DFT results

Compound & Space group & Case & Functional & Remark & Electron effective mass [electron masses] \\
\hline
Ti2Ru3As2 & R3m & - & r2SCAN & - & 0.79 \\
NaSr3CoO6 & R-3c & - & r2SCAN+U & - & 6.10 \\
Ti4NiPt3Ge4 & P-43m & - & PBEsol & - & 1.23 \\
C24H32Lu2O22 & P-1 & - & r2SCAN+rVV10 & - & 28.00 \\
Al4Ge3O12 & P21212 & - & r2SCAN, without spin-orbit coupling, over all directions & - & 0.41 \\
C10H24Cu2N4O8 & P-1 & under 2 GPa & TPSS & not the ground state; doubtful & 3.39 \\
Pb5Ge3O8 & I4mm & - & PBEsol & - & 0.30 \\
InCm2SbO7 & Imma & - & r2SCAN & - & 0.33 \\
BiAs7Te12 & Pm & - & r2SCAN+D3(BJ) & doubtful: the gap is so narrow that the bands may be inverted & 0.14 \\
KMgSbCl6 & P312 & - & r2SCAN+D3(BJ)-ATM & - & 1.38 \\
Ba2Cu2HfS5 & C2/m & - & r2SCAN & - & 0.55 \\
MgCd2ZnSe4 & R3m & - & r2SCAN+D4 & - & 0.13 \\
Ga3HfCl7 & Cm & - & r2SCAN+rVV10 & - & 2.40 \\
Hg3Be2S5 & R3m & -2% axial strain in the [0001] direction & r2SCAN & - & 0.13 \\
Rb2CuICl3 & Aea2 & - & r2SCAN+rVV10 & - & 4.70 \\
Ga2SeTe2 & Imm2 & - & TASK & doubtful & 0.33 \\
AsSe2 & C2/m & - & r2SCAN+rVV10 & - & 0.30 \\
zirconium(IV) molybdate (ZrMo2O8) & P-3m1 & +2% axial strain in the [1-100] direction & rev-vdW-DF2 & doubtful & 0.86 \\
Ca3P14 & P21/c & - & r2SCAN & - & 0.83 \\
manganese(II) fluorosulfate (MnS2O6F2) & P-3 & - & HISS & - & 0.58 \\
Sr2OTe & P4/nmm & at 2 GPa & PBEsol & - & 0.33 \\
La3CuSnS7 & P63 & - & r2SCAN & - & 1.20 \\
LiO2Br & Cmcm & - & r2SCAN+D3(BJ) & - & 0.87 \\
CsK2BAs2 & C2/c & - & r2SCAN+rVV10 & - & 0.49 \\
Na4AgCl5 & Immm & - & r2SCAN & - & 0.48 \\
Li3Mn2USe6 & C2/m & - & r2SCAN & - & 2.40 \\
α-CF4 & C2/c & - & r2SCAN+D3(BJ) & - & 0.66 \\
Rb3BaMg2Cl9 & P-3m1 & - & r2SCAN+rVV10 & - & 0.54 \\
K2SnAs2S6 & P-3 & - & HSE06 with spin-orbit coupling where it matters & - & 0.47 \\
K2CrP2S7 & C2/m & - & r2SCAN+rVV10 & - & 9.80 \\
Zr2SnS6 & P-3m1 & - & r2SCAN+D3(BJ) & - & 0.57 \\
CsTlPuSe3 & P21/m & - & r2SCAN+rVV10 & - & 24.00 \\